First-principles data

TiCo2Ni [Cmmm] was studied in DFT-r2SCAN (remark: doubtful), where its volume equals 11.6 Å³ per atom.
Within r2SCAN+U, the (101) surface plane of perovskite Mn₂CrSbO₆ (top layer O, then O, O and Mn₂CrSb) is found to have a calculated gap at face of 1.19 eV.
Within DFT-r2SCAN, Rb2Ga3 [I4/mmm] is found to have a r2SCAN gap without the coupling of 0.34 eV.
Within DD-PBE0, Al₅GaN₅As [P1, No. 1] (ε_biax = -2.4% in the (001) plane) is found to have a calculated band gap of 2.25 eV.